Calculated properties

| formula | space group | method | result |
|---|---|---|---|
| Ba₂NdSbO₆ | R3̄, no. 148 | r2SCAN, of the electrons alone, at long wavelengths | refractive index (RI) 2.004; double refraction 0.016 |
| CdBrCl | P2/m, no. 10 | HSE | calculated E_g (direct) 4.21 eV |